We ran r²SCAN+rVV10 on ThHTeI (space group R3m) and found that its hole mass (in the ab plane) is 0.80 m_e and its hole mass (along c) is 1.9 m_e.